We ran r2SCAN+SOC on HgSbAs [R3m, No. 160] (remark: The undoped crystal's own electrons and holes change the coefficient by 10 μV/K or more up to 10²¹ per cm³ at 300 K, up to 10²¹ at 600 K and up to 10²¹ at 900 K, and the second set's often at heavier doping and lower temperature too. Those values, of which some even have their sign reversed, hang on the overlap, and on giving electrons and holes the same relaxation time. r2SCAN can close a real gap. HSE06 gives these bands no gap) and found that its S_undoped(300 K) is -19 μV K⁻¹, its S_undoped(600 K) is -36 μV K⁻¹ and its S_undoped(900 K) is -48 μV K⁻¹.
We ran HSE06+SOC on TaS5 [P21/m, No. 11] and found that its zero-doping Seebeck coefficient at 300 K in the third most conductive principal direction is 5 μV K⁻¹ and its zero-doping Seebeck coefficient at 900 K in the third most conductive principal direction is -10 μV K⁻¹.
When Zn2Sn2Sb3P [C2] is calculated with HSE06+SOC, the S_undoped(300 K) is -232 μV K⁻¹, the S_undoped(600 K) is -158 μV K⁻¹ and the S_undoped(900 K) is -124 μV K⁻¹.
We ran r2SCAN+SOC on Bi2Ca2Ba2Se [I4/mmm, No. 139] (remark: The undoped crystal's own electrons and holes change the coefficient by 10 μV/K or more up to 10¹⁸ per cm³ at 600 K and up to 10¹⁹ at 900 K, and the second set's often at heavier doping and lower temperature too. Those values hang on the gap, and on giving electrons and holes the same relaxation time. r2SCAN usually makes a gap too narrow. HSE06 gives these bands a gap of 0.45 eV) and found that its S_undoped(300 K) is 52 μV K⁻¹, its S_undoped(600 K) is 20 μV K⁻¹ and its S_undoped(900 K) is 13 μV K⁻¹.
When Hg3BeTe4 [I-42m] is calculated with HSE06+SOC, the Seebeck coefficient along a at zero doping and T = 300 K is -754 μV K⁻¹, the Seebeck coefficient along a at zero doping and T = 600 K is -389 μV K⁻¹, the Seebeck coefficient along a at zero doping and T = 900 K is -259 μV K⁻¹, the Seebeck coefficient S_c of the undoped material at 300 K is -747 μV K⁻¹, the Seebeck coefficient S_c of the undoped material at 600 K is -344 μV K⁻¹ and the Seebeck coefficient S_c of the undoped material at 900 K is -217 μV K⁻¹.
When Hg2SnSiP4 [I-4] is calculated with HSE06+SOC, the Seebeck coefficient along a at zero doping and T = 900 K is -444 μV K⁻¹ and the Seebeck coefficient S_c of the undoped material at 900 K is -394 μV K⁻¹.
When Sc2Se3 [Fddd, No. 70] is calculated with r2SCAN+SOC (remark: The undoped crystal's own electrons and holes change the coefficient by 10 μV/K or more up to 10¹⁸ per cm³ at 900 K, and the second set's often at heavier doping and lower temperature too. Those values hang on the gap, and on giving electrons and holes the same relaxation time. r2SCAN usually makes a gap too narrow. HSE06 gives these bands a gap of 1.30 eV), the S_undoped(600 K) is -49 μV K⁻¹ and the S_undoped(900 K) is -50 μV K⁻¹.
We ran r2SCAN+SOC on Ca2BaTe3 [P-3m1, No. 164] and found that its Seebeck coefficient along a at zero doping and T = 900 K is -256 μV K⁻¹.